DFT results

optB86b-vdW predicts that Al1 B1 N1 P1 in P$\bar{6}$m2 has a conventional cell volume (4 atoms) of 61.92 Å³.